Simulation summary

Bi4As2Se3 (space group P-3m1), under uniaxial strain of -2% in the [1-100] direction
functional: HSE06+D3
mean transverse normal strain: 0.617 %

Pd2PtFeMn2 (space group P4mm), under uniaxial strain of +1.5% in the [110] direction
functional: r2SCAN meta-GGA
remark: not the ground state
mean transverse normal strain: -0.495 %